{"compound": "full-Heusler SnMnNi2", "method": "r²SCANh", "site-resolved spin magnetic moment of Ni [μ_B]": 0.32, "site-resolved spin magnetic moment of Mn [μ_B]": 4.05}